Simulation summary

Calculations on orthorhombic Sc3RhZn2 [Cmmm] with r2SCAN meta-GGA yield a volume of the conventional unit cell (12 atoms) of 213.5 Å³ and a volume per atom of 17.79 Å³.

Calculations on PbBiO2Cl [Cmcm] with PBE+D3 yield a cell volume V (Z = 4) of 391.8 Å³.

With PBEsol+U, we obtain for orthorhombic MoSe3 [Imma] a unit-cell volume (Z = 4) of 359.5 Å³ and a volume per atom of 22.47 Å³.

Calculations on Sn3SiGe4 [P-43m] with GFN1-xTB (tight binding) yield a conventional cell volume of 213.3 Å³ and a number of atoms in the cell of 8.

Calculations on Tm3YO6 [Ibca] with HSE06 hybrid DFT yield a unit cell volume of 1138 Å³ and a number of atoms in the cell of 80.

Calculations on orthorhombic V3NiGe2Si2 [Pmm2] with GGA-PBEsol yield a unit-cell volume of 105.6 Å³, a number of formula units Z of 1 and a volume per atom of 13.20 Å³.

With r²SCAN+D3(BJ), we obtain for monoclinic Si2STeSe2 [Cm] a unit cell volume of 354.6 Å³ and a number of atoms in the cell of 12.

Calculations on cubic MgAu3B [Pm-3m] with MACE-MPA-0 (machine-learned potential) yield a cell volume (5 atoms) of 83.21 Å³ and a volume per atom of 16.64 Å³.